Calculated properties

With rigid-ion Morse (force field), we obtain for SiO2 (space group I41/amd) (remark: doubtful: it relaxed to a cell whose proportions differ from the given one's by over 8%) an energy relative to the rutile phase of 12.84 meV atom⁻¹.